Within rev-vdW-DF2, HfTe3 (hafnium telluride) [P21/m] is found to have a ΔEf of -0.62 eV/atom.